Simulation summary

At the HSE level, a zinc interstitial defect (Zn$_{\mathrm{i}}$) in zinc-blende SiC (remark: further charges may be stable) shows a (2+/+) level relative to the valence band maximum of 2.06 eV, a (2+/+) level's depth below the conduction band minimum of 0.17 eV and a (+/0) level's depth below the conduction band minimum of 0.04 eV.

At the r²SCAN level, Zn$_4$Ga$_2$MgAl (C2/m) (1/1 superlattice) shows an atomic volume of 16.0 Å³/atom.

According to r2SCAN+rVV10, AgNp$_2$I$_8$ (C2/m) has a charge-current spin polarization P$_j$ of 99 %.

According to r²SCAN, Hf$_2$Ni$_7$ (C2/m) has a calculated bandgap energy of 0.00 eV.

At the PET-OMAD-S (machine-learned potential) level, Mo$_3$AlGa$_2$Sb$_3$ (Fmm2) ((100) in-plane biaxial strain of -2.4%) shows a strain energy E$_s$ of 23.95 meV per atom and a mean biaxial stress (tension positive) of -10.18 GPa.

According to r²SCAN, YNi$_4$Sn$_2$ (I4/mcm) has a density of states at the Fermi level with spin-orbit coupling of 0.59 per eV per atom.

According to r2SCAN+rVV10, the (110) surface of VNiGa (I4mm) (7.5 Å thin film) has an electronic DOS in a window of about ±0.2 eV centered on the Fermi energy of 0.888 states/eV per atom.

According to r2SCAN+rVV10, ordered BaSe$_{0.25}$S$_{0.75}$ (P2/m) has a formation energy relative to the convex hull of 71 meV per atom, a cohesive energy per atom of 4.97 eV/atom and a theoretical density of 4.56 g/cc.

At the r2SCAN with spin–orbit coupling level, p-type carriers in Ba$_2$SrAl$_2$As$_4$ (C2/m) (remark: The undoped crystal's own electrons and holes change the coefficient by 10 μV/K or more up to 10¹⁸ per cm³ at 600 K and up to 10¹⁹ at 900 K, and the second set's often at heavier doping and lower temperature too. Those values, of which some even have their sign reversed, hang on the gap, and on giving electrons and holes the same relaxation time. r2SCAN usually makes a gap too narrow. HSE06 gives these bands a gap of 0.76 eV) shows a Seebeck coefficient (1e+18 cm⁻³ doping, 900 K) of -96 μV/K, a Seebeck coefficient (1e+19 cm⁻³ doping, 900 K) of 267 μV/K, a Seebeck coefficient (1e+20 cm⁻³ doping, 900 K) of 278 μV/K and a Seebeck coefficient (1e+21 cm⁻³ doping, 900 K) of 106 μV/K.

According to r²SCAN, Ti$_4$Ta$_2$Mo (P$\bar{1}$) has a shear modulus of 33.7 GPa, a modulus of elasticity of 93.9 GPa, a Poisson ratio of 0.39, a theoretical density of 8.99 g/cc, an incompressibility K of 147 GPa and an A^U of 2.0.

At the r²SCAN level, Rb$_2$TlZrOF$_5$ (I4mm) shows a hole eff. mass (ab plane) of 7.7 m0 and a hole effective mass along [001] of 0.37 m0.

According to r²SCAN, MgCu$_2$HfTe$_4$ (I$\bar{4}$2m) (under biaxial strain of -3% in the (001) plane, other dimensions fixed) has a calculated bandgap energy of 1.01 eV.

At the r2SCAN+rVV10 level, BaCa$_2$LaTe$_4$ (P2/m) shows a ΔH$_f$ of -1.90 eV/atom.

According to HSE, the (100) surface of PdAu4Ag3 (I4/mmm) (4.0 Å film) has an electronic DOS in a window of about ±0.2 eV centered on the Fermi energy of 0.202 states/eV per atom.

At the r2SCAN+rVV10 level, HgSiSe$_3$ (P$\bar{1}$) shows an electron DOS mass m$_{de}$ of 2.7 m0, an effective density of states in the conduction band at 300 K of 1.1e+20 per cm³, a spacing of the two lowest CBs of 0.36 eV, a hole eff. mass of 1.1 m0, a density-of-states mass m$_d$* for holes of 2.8 m0 and a valence band effective density of states N$_v$ at 300 K of 1.2e+20 per cm³.

Experiment gives Ni (Fm-3m) a shear modulus of 76 GPa (electroformed), a Young's modulus of 199.5 GPa (soft) and a C11 of 246.5 GPa (single crystal, 293 K, adiabatic). According to r²SCAN, Ni (Fm-3m) has an electronic DOS in a window of about ±0.2 eV centered on the Fermi energy of 1.299 states/eV per atom, a ⟨v$_F$⟩ of 3.387 10⁵ m/s, a spin polarization around the Fermi energy of -78.09 %, a G$_{Hill}$ of 105.5 GPa, a Hill Young's modulus E$_H$ of 271.8 GPa and an elastic modulus C$_{11}$ of 302.1 GPa.

At the r²SCAN level, Ga$_8$Al (P$\bar{1}$) shows a V$_{zz}$(Al) of -2.44 ×10²¹ V/m², an aluminum electric field gradient (EFG) asymmetry parameter of 0.28, an Al NQCC (absolute value) of 8.66 MHz and a highest Al NQR frequency of 2.56 MHz.

At the r²SCAN level, MnPo (P4/nmm) shows a theoretical density of 6.72 g/cc and a cohesive energy per atom of 3.08 eV/atom.

At the r2SCAN+rVV10 level, C$_{14}$H$_{12}$InN$_5$O$_8$ (Aea2) shows a distance between the nearest nitrogen and hydrogen atoms of 1.03 Å, a distance between the nearest carbon and hydrogen atoms of 1.08 Å, a distance between the nearest carbon and oxygen atoms of 1.23 Å, a minimum N–N interatomic distance of 1.31 Å, a distance between the nearest carbon and nitrogen atoms of 1.33 Å and a distance between the nearest indium and oxygen atoms of 2.12 Å.

According to r²SCAN, CaTaNbIr$_2$ (I$\bar{4}$m2) has a reflectance dip wavelength of 540 nm and a reflectance at the dip of 41 %.

At the r2SCAN+rVV10 level, V$_2$SiSe$_5$ (P1) shows an atomic volume of 23.3 Å³/atom.

At the r²SCAN level, La$_2$Au$_2$Cd (P4/mbm) shows a shear modulus of 21 GPa and a modulus of elasticity of 58 GPa.

According to r2SCAN with spin–orbit coupling, electrons in LaCuSi (P63/mmc) (remark: The undoped crystal's own electrons and holes change the coefficient by 10 μV/K or more up to 10²¹ per cm³ at 300 K, up to 10²¹ at 600 K and up to 10²¹ at 900 K, and the second set's often at heavier doping and lower temperature too. Those values hang on the overlap, and on giving electrons and holes the same relaxation time. r2SCAN can close a real gap. HSE06 gives these bands no gap) has a Seebeck coefficient (1e+21 cm⁻³ doping, 900 K) of -26 μV/K.

According to r²SCAN, Rb$_4$CdV$_5$O$_{15}$Cl (P4) has a shear modulus of 19.8 GPa, a modulus of elasticity of 50.7 GPa, a Poisson ratio of 0.28, a theoretical density of 3.51 g/cc, an incompressibility K of 29.1 GPa and an A^U of 1.8.

At the r2SCAN with spin–orbit coupling level, C$_{10}$H$_{15}$AuClOP (P$\bar{1}$) shows a spin splitting ΔE$_{VB}$ of 0.00 meV, a k-linear spin-splitting coefficient of the valence band of 0.00 eV Å, a spin-orbit-induced spin splitting in the conduction band of 0.00 meV and a linear spin-splitting coefficient of the conduction band of 0.00 eV Å.

At the r²SCAN level, CaPt$_2$Sn (P6$_3$/mmc) shows a calculated bandgap energy of 0.00 eV.

At the r²SCAN level, La$_5$Rh$_2$Bi (I4/mcm) shows a mean La Bader volume of 26.5 Å3, a mean Rh Bader volume of 30.4 Å3 and a mean Bi Bader volume of 43.8 Å3.

According to r²SCAN, Ag$_2$Au$_3$Zn$_2$ (C2/m) has a 4d orbital population per Ag atom (occupied states) of 9.9, a band center ε_4d − E$_F$ of occupied Ag states of -5.02 eV, a 5d orbital population per Au atom (occupied states) of 9.8, a band center ε_5d − E$_F$ of occupied Au states of -4.73 eV, a 3d orbital population per Zn atom (occupied states) of 10 and a band center ε_3d − E$_F$ of occupied Zn states of -7.76 eV.

According to r²SCAN, BaPd$_3$Sn$_2$ (P6mm) has a Pd NQCC (absolute value) of 93.0 MHz, a highest Pd NQR frequency of 27.7 MHz, a V$_{zz}$(Sn) of -14.6 ×10²¹ V/m² and a tin electric field gradient (EFG) asymmetry parameter of 0.00.

At the r2SCAN+rVV10 level, P63/mmc SrIn2P2(0001) on P-62m CaAgAs(10-10) shows an interface separation energy of 1.96 J m⁻², a shortest nearest-neighbour distance across the interface of 2.60 Å and a dipole-induced potential shift at the interface of 0.31 eV.

According to r²SCAN, Zr$_4$AlSnN$_2$ (P$\bar{6}$m2) has a lightness (L*) of 78, an a* coordinate in CIELAB color space of -2, a b* (CIELAB color) of -2 and a CIE 1976 a,b chroma of 3.

At the r²SCAN level, SrCu3P2 (C2/m) shows a distance between the nearest copper and phosphorus atoms of 2.33 Å and a distance between the nearest strontium and phosphorus atoms of 3.09 Å.